First-principles data

MoWS₄ [Pmma] was studied in rev-vdW-DF2, where its net moment equals 0.00 μB/formula unit.
Within PBE+D3(BJ), NiSePS₂ [C2] (remark: another spin order may be lower) is found to have a magnetic moment of 1.76 μB/formula unit.
BiSn₂Ba [P4/mmm] was studied in r2SCAN+rVV10, where its magnetic moment per formula unit equals 0.00 μB.
Fe₃Mn₅ [R32] was studied in LAK (remark: another spin order may be lower), where its total magnetization equals 25.71 μB per formula unit.